DFT results

Crystal; Space group; Theory; Hole density of states mass [m_e]; Effective density of valence states at 300 K [per cm³]; Distance to the next valence band [eV]
C₂₂H₂₄N₆O₁₂Zn₂; P1̄, triclinic; r2SCAN+rVV10; 13; 1.2e+21; 0.07
YGaI₄; C2/m, monoclinic; r2SCAN+rVV10; 0.60; 1.2e+19; 1.28